Calculations on Heusler Pd<sub>2</sub>HfIn with PBE+D3 yield a total magnetic moment per atom of 0.00 Bohr magnetons per atom. Calculations on Ge3 Si2 Sn1 [No. 8] (+1% biaxial strain in the (001) plane) with GFN1-xTB (tight binding) yield a minimum optical phonon frequency ω<sub>min</sub> at the Γ point (imaginary modes negative) of 53.68 1/cm. With DFT-r2SCAN, we obtain for Au1 Pt4 Se8 [No. 216] a Pt-5d N(E<sub>F</sub>) per eV per Pt atom of 0.45, an Au-5d N(E<sub>F</sub>) per eV per Au atom of 0.064 and a Se-4p N(E<sub>F</sub>) per eV per Se atom of 0.37. Calculations on As1 Ba2 O6 Y1 [No. 225] with DFT-PBEsol yield an electron effective mass m* of 0.52 m_0. With r2SCAN with HSE06 band edges, we obtain for an Au interstitial defect in α-quartz silicon dioxide (in the growth that favours it most) (remark: further charges may be stable) a formation energy for E<sub>F</sub> in the middle of the band gap of 4.20 eV. Calculations on Cd6 Se1 Te5 [No. 146] with DFT-PBEsol (remark: doubtful) yield a static k value of 11.5. With DFT-PBEsol, we obtain for Sb1 Y2 [No. 139] a minimum optical phonon frequency ω<sub>min</sub> at the Γ point (imaginary modes negative) of 73.32 1/cm. With r2SCAN+rVV10, we obtain for Cs1 H6 Ni1 Rb1 [No. 156] a distance to the convex hull of 39 meV/atom, an atomization energy per atom of 2.52 eV atom⁻¹ and a volumetric mass density of 3.37 g/cm^3. With DFT-r2SCAN, we obtain for B4 Ta1 V1 [No. 71] a magnitude of C<sub>Q</sub>(V) of 2.15 MHz, a highest nuclear quadrupole resonance frequency of vanadium of 0.449 MHz, a main component V<sub>zz</sub> of the EFG tensor at B of 0.27 ×10²¹ V/m², an EFG asymmetry parameter η at the B site of 0.30, a magnitude of C<sub>Q</sub>(B) of 0.265 MHz and a highest nuclear quadrupole resonance frequency of boron of 0.134 MHz. With DFT-r2SCAN, we obtain for Al6 Sr5 [No. 187] a real relative permittivity (n² − k²) at 633 nm of -0.85 and an ε″(633 nm) of 17. With DFT-r2SCAN, we obtain for NiCN<sub>2</sub> (nickel cyanamide) [No. 194] an elastic constant C<sub>11</sub> of 183 GPa, an elastic constant C<sub>12</sub> of 64.9 GPa, an elastic constant C<sub>13</sub> of 95.9 GPa, an elastic constant C<sub>33</sub> of 449 GPa and an elastic constant C<sub>44</sub> of 23.0 GPa. Calculations on K1 O2 Pu1 [No. 166] with r2SCAN shifted to the HSE06 gap yield a calculated onset–gap separation (E<sub>onset</sub> − E<sub>gap</sub>) of 0.08 eV, a direct absorption edge (α = 10 μm⁻¹) of 2.08 eV, an α<sub>direct</sub> at λ = 589 nm of 13 per μm and an ideal solar conversion efficiency of a 0.5 micron thick PV cell without phonon-assisted absorption of 27.4 %. As measured, unstrained S (orthorhombic (rhombic), Fddd) has a highest zone-centre phonon of 473 cm⁻¹ (polycrystal, 300 K, Raman-active Ag internal mode, Raman scattering). Calculations on S [P3221] (+3.6% shear strain between [1-100] and [11-20]) with rVV10 (remark: without LO-TO splitting) yield a highest phonon wavenumber at q = 0 (without LO–TO splitting) of 472 1/cm. With r2SCAN+SOC, we obtain for electrons in InAlF4 [C2/c] a S (900 K, doping 1e+18 cm⁻³) of -721 μV/K, a S (900 K, doping 1e+19 cm⁻³) of -522 μV/K, a S (900 K, doping 1e+20 cm⁻³) of -324 μV/K and a S (900 K, doping 1e+21 cm⁻³) of -134 μV/K. With DFT-r2SCAN, we obtain for O5 Pb3 Ti1 [No. 4] a wavenumber of the most intense infrared band of 617 1/cm, a band strength A of the most intense IR absorption of 1706 km/mol, a sum of IR intensities of 9027 km/mol and a highest polar LO phonon frequency of 777 1/cm. Calculations on Ba1 Ni2 P2 [No. 139] with linear response in r2SCAN yield an e-ph coupling parameter λ from the r²SCAN meta-GGA of 0.65.